Computed values

When orthorhombic BaAgScSe3 (Cmcm, no. 63) is calculated with r²SCAN+rVV10, the energy above hull (E_hull) is 27 meV per atom, the atomisation energy per atom is 4.62 eV per atom and the ρ_calc is 5.81 g/cm3. When tetragonal K2PbSnTe4 (I-42m, no. 121) is calculated with r²SCAN+rVV10, the energy above hull (E_hull) is 12 meV per atom, the atomisation energy per atom is 3.04 eV per atom, the ρ_calc is 5.36 g/cm3 and the formation enthalpy with spin-orbit coupling is -0.717 eV per atom. When orthorhombic CuPdRhS4 (Imma, no. 74) is calculated with r2SCAN, the energy above hull (E_hull) is 0.0 meV per atom, the atomisation energy per atom is 4.09 eV per atom and the ρ_calc is 5.53 g/cm3. When triclinic C30H28Cl2N4O2Pt (P-1, no. 2) is calculated with r²SCAN+rVV10, the energy above hull (E_hull) is 260 meV per atom, the atomisation energy per atom is 4.99 eV per atom, the ρ_calc is 1.88 g/cm3 and the formation enthalpy with spin-orbit coupling is -0.054 eV per atom.